formula & space group & method & result \\
\hline
SrCuAgGeS$_{3}$Se & P1 & DFT-PBEsol & unit cell volume (8 atoms) 169.5 Å³ \\
Sc$_{2}$GeSi$_{2}$ & P4/mbm & r²SCAN+rVV10 & unit cell volume (10 atoms) 177.6 Å³; volume per atom 17.76 Å³ \\
Al3Cu & Pm-3m & EAM (force field) & unit cell volume (Z = 1) 62.25 Å³ \\
AgSi & Immm & MACE-MPA-0 (machine-learned potential) & unit cell volume 145.3 Å³; number of formula units Z 4; volume per atom 18.17 Å³ \\
MoRhPt & I4mm & DFT (r2SCAN) & unit cell volume (Z = 2) 88.38 Å³ \\
GeAsTe3 & P21/m & r²SCAN+rVV10 & unit cell volume 286.5 Å³; number of atoms in the cell 10 \\
Ni$_{2}$AgGe & P4/mmm & DFT-PBEsol & unit cell volume (4 atoms) 51.09 Å³; volume per atom 12.77 Å³ \\
Am$_{2}$I$_{5}$ & P2$_{1}$/m & r²SCAN+rVV10 & unit cell volume 557.5 Å³; number of formula units Z 2 \\
NaCl-type SnS & - & DFT (r2SCAN) & unit cell volume 195.5 Å³; number of atoms in the cell 8; volume per atom 24.44 Å³ \\
YFe$_{4}$Al$_{8}$ & I4/mmm & DFT-PBE & unit cell volume (26 atoms) 380.1 Å³ \\
Hf$_{3}$SSe$_{3}$Te$_{2}$ & Cm & rev-vdW-DF2 & unit cell volume 473.3 Å³; number of atoms in the cell 18; volume per atom 26.29 Å³ \\
Mn$_{2}$Fe$_{2}$Pd$_{3}$ & Imm2 & MACE-MPA-0 (machine-learned potential) & unit cell volume 192.6 Å³; number of atoms in the cell 14 \\
NdCr2Ge2N & P4/mmm & DFT (r2SCAN) & unit cell volume (6 atoms) 94.02 Å³ \\
K$_{2}$PuCl$_{6}$ & P-3m1 & DFT-PBEsol & unit cell volume 256.7 Å³; number of atoms in the cell 9 \\
Pt$_{2}$NiAl$_{3}$ & R3m & r²SCAN+rVV10 & unit cell volume (hexagonal axes) 293.9 Å³; number of formula units Z 3; volume per atom 16.33 Å³ \\
TiNbCN & P-3m1 & r²SCAN-L & unit cell volume 86.37 Å³; number of atoms in the cell 8 \\
ordered Zr$_{0.5}$Ti$_{0.5}$O$_{2}$ & Pc & DFT-PBEsol & unit cell volume 129.7 Å³; number of atoms in the cell 12 \\
CaHgC$_{2}$O$_{6}$ & R-3 & DFT (r2SCAN) & unit cell volume (hexagonal axes) 370.8 Å³; number of formula units Z 3; volume per atom 12.36 Å³ \\
ordered In$_{0.5}$Ga$_{0.5}$Te & I4/mcm & DFT-PBEsol & unit cell volume 454.1 Å³; number of atoms in the cell 16; volume per atom 28.38 Å³ \\
AcTiO$_{3}$ & I4/mcm & DFT (r2SCAN) & unit cell volume (Z = 4) 256.6 Å³ \\
Er$_{6}$CrCoGa & Immm & DFT-PBE & unit cell volume 865.4 Å³; number of atoms in the cell 36 \\
Sc$_{3}$NiSn$_{2}$ & Pnma & DFT (r2SCAN) & unit cell volume (Z = 4) 508.3 Å³ \\
TaAu$_{2}$Al & P6$_{3}$/mmc & HSEsol & unit cell volume 136.7 Å³; number of atoms in the cell 8; volume per atom 17.08 Å³ \\
Mg2B3C & P-6m2 & DFT (r2SCAN) & unit cell volume 53.70 Å³; number of formula units Z 1 \\
Sc$_{6}$Ga$_{2}$CN & Fm-3m & DFT (r2SCAN) & unit cell volume (Z = 4) 689.2 Å³ \\
NiP$_{2}$TeO$_{8}$ & P-1 & r²SCAN+U & unit cell volume 320.9 Å³; number of formula units Z 2 \\
wurtzite GaAs & - & PET-MAD-S 1.6 (machine-learned potential) & unit cell volume (4 atoms) 91.35 Å³ \\
TiNbNi2P16 & P312 & DFT (r2SCAN) & unit cell volume (Z = 1) 305.2 Å³ \\
LaBC & C2/m & r²SCAN+rVV10 & unit cell volume 203.2 Å³; number of formula units Z 4 \\
ScRh2CuB & P4/mmm & DFT (r2SCAN) & unit cell volume (Z = 1) 67.54 Å³ \\
Na$_{3}$Sc$_{2}$PaSe$_{6}$ & C2/m & DFT (r2SCAN) & unit cell volume (Z = 2) 580.8 Å³ \\
HgNb2O6 & C2/m & DFT (r2SCAN) & unit cell volume (18 atoms) 245.5 Å³; volume per atom 13.64 Å³ \\